First-principles data

HgF2 (Fm-3m); DFT (r2SCAN); E_form -1.6 eV atom⁻¹; vs experimental value: formation enthalpy = -405 kJ/mol (298 K)
Nb3In0.25Bi0.75 (Pm-3n), random-alloy phase; DFT (r2SCAN); E_form 0.0 eV atom⁻¹
KTlTe5 (Cm); r²SCAN+rVV10; E_form -0.4 eV atom⁻¹
CaRhAl4Si2 (P4/mmm); DFT (PBEsol); E_form -0.5 eV atom⁻¹
Ge7V3O20 (Cmmm); r²SCAN+U; E_form -2.1 eV atom⁻¹
Sc10Bi3Sb3 (P-62m); DFT (r2SCAN); E_form -0.8 eV atom⁻¹
Pd3Cu13 (Amm2); DFT (r2SCAN); E_form -0.1 eV atom⁻¹
CdRhPdZn (F-43m); rSCAN; E_form -0.4 eV atom⁻¹
Ag2WO2F4 (Pbcn); DFT (r2SCAN); E_form -2.0 eV atom⁻¹
Rb4SrCl6 (R-3c); r²SCAN+rVV10; E_form -2.5 eV atom⁻¹
C17H14Cu2I2NP (P-1); r²SCAN+rVV10; E_form 0.0 eV atom⁻¹
Ba3SnO4 (Amm2); SCAN; E_form -2.5 eV atom⁻¹
C7H13N3O3 (P21); r²SCAN+rVV10; E_form -0.4 eV atom⁻¹
Hf5Ga2C3 (R-3m); DFT (r2SCAN); E_form -0.9 eV atom⁻¹
rock-salt LaP (Fm-3m), no spin; DFT (r2SCAN); E_form -1.8 eV atom⁻¹; vs experimental value: LaP (NaCl type, Fm-3m): formation enthalpy = -1.57 eV/atom
Rb2TlGaF6 (Fm-3m); DFT (r2SCAN); E_form -2.8 eV atom⁻¹
Y3NiSn5 (P-62m); DFT (r2SCAN); E_form -0.6 eV atom⁻¹
BaCuAs2 (Cmcm); DFT (r2SCAN); E_form -0.7 eV atom⁻¹
SrMg2Au2Zn2 (R-3m); DFT (r2SCAN); E_form -0.5 eV atom⁻¹
Heusler ScPd2In (Fm-3m); r²SCAN+rVV10; E_form -0.9 eV atom⁻¹
Mg2Ag2AsP (P4mm), (3,3) superlattice; DFT (r2SCAN); E_form -0.3 eV atom⁻¹
Mg4ZnHgAs4 (P3m1), (2,2) superlattice; PET-OMat-S (machine-learned potential); E_form -0.4 eV atom⁻¹
SrLuAgSe3 (Cmcm); PET-OMAD-S (machine-learned potential); E_form -1.4 eV atom⁻¹
Y3Sc4Pt4 (Immm); DFT (r2SCAN); E_form -1.0 eV atom⁻¹